{"formula": "SbSCl (antimony sulfochloride)", "sg": "P3m1", "xc": "rVV10", "formation enthalpy [eV/atom]": -0.67}
{"formula": "NaMgP", "sg": "P4/nmm", "xc": "r2SCAN", "formation enthalpy [eV/atom]": -0.77}
{"formula": "La2ZnFeO6", "sg": "R-3", "xc": "r2SCAN+U", "formation enthalpy [eV/atom]": -2.71}
{"formula": "MgSn2As2", "sg": "Cmc21", "xc": "LDA", "remark": "doubtful: it includes the strain energy of another functional's geometry", "formation enthalpy [eV/atom]": -0.13}
{"formula": "WO3", "sg": "Im-3", "xc": "r2SCAN", "formation enthalpy [eV/atom]": -2.27, "experiment": "WO3 (monoclinic, P21/c): formation enthalpy -2.184 eV/atom (298 K)"}
{"formula": "Ag2AuIn4", "sg": "C2/m", "xc": "MS-PBEl", "formation enthalpy [eV/atom]": -0.10}
{"formula": "AuInS2", "sg": "R-3m", "xc": "HSE06", "formation enthalpy [eV/atom]": -0.49}
{"formula": "K3Cr2P3S12", "sg": "P21/c", "xc": "vdW-DF2", "formation enthalpy [eV/atom]": -0.78}
{"formula": "K3Au2", "sg": "Immm", "xc": "r2SCAN", "formation enthalpy [eV/atom]": -0.28}
{"formula": "ScPt3Ge", "sg": "P4mm", "xc": "HSE06", "formation enthalpy [eV/atom]": -0.99}
{"formula": "Hf3TiC2S2", "sg": "P-3m1", "xc": "SevenNet-l3i5 (machine-learned potential)", "formation enthalpy [eV/atom]": -1.35}
{"formula": "Tl2NpCl6", "sg": "P21/c", "xc": "r2SCAN+U", "formation enthalpy [eV/atom]": -1.74}
{"formula": "LiGaSi", "sg": "F-43m", "xc": "HSE06", "remark": "doubtful: it includes the strain energy of another functional's geometry", "formation enthalpy [eV/atom]": -0.19}
{"formula": "Pb2Cu7(AsO4)6", "sg": "P-1", "xc": "r2SCAN", "formation enthalpy [eV/atom]": -1.17}
{"formula": "RbCaPuCl6", "sg": "P-31c", "xc": "r2SCAN+U", "formation enthalpy [eV/atom]": -2.51}
{"formula": "La5Ag5Zn2", "sg": "C2/m", "xc": "r2SCAN", "formation enthalpy [eV/atom]": -0.26}
{"formula": "RbU3O9", "sg": "Cmmm", "xc": "r2SCAN+U", "formation enthalpy [eV/atom]": -3.17}
{"formula": "KLiCu2Cl4", "sg": "I222", "xc": "r2SCAN+rVV10", "formation enthalpy [eV/atom]": -1.39}
{"formula": "In2SiCl6", "sg": "Fm-3m", "xc": "r2SCAN+rVV10", "formation enthalpy [eV/atom]": -1.21}
{"formula": "C16H22Br6F2N2Sn", "sg": "P-1", "xc": "LDA", "formation enthalpy [eV/atom]": -0.40}
{"formula": "columbite calcium metaniobate", "xc": "HSE06", "formation enthalpy [eV/atom]": -2.97, "experiment": "formation enthalpy -2675.2 kJ/mol (298 K)"}
{"formula": "Ga5B3As8", "sg": "R3m", "xc": "PET-MAD-S 1.6 (machine-learned potential)", "formation enthalpy [eV/atom]": -0.13}
{"formula": "Zr5Si2Te2", "sg": "Cmce", "xc": "r2SCAN", "formation enthalpy [eV/atom]": -0.98}
{"formula": "Sr5Mg4In4", "sg": "I4/m", "xc": "r2SCAN", "formation enthalpy [eV/atom]": -0.37}